Computed values

With r²SCAN with the gap of HSE06, with independent particles, we obtain for ordered Ga$_{0.5}$Al$_{0.5}$Sb (R3m, No. 160) a film extinction coefficient at 532 nm of 0.52 and an optical constant n of the film at a wavelength of 532 nm of 4.76.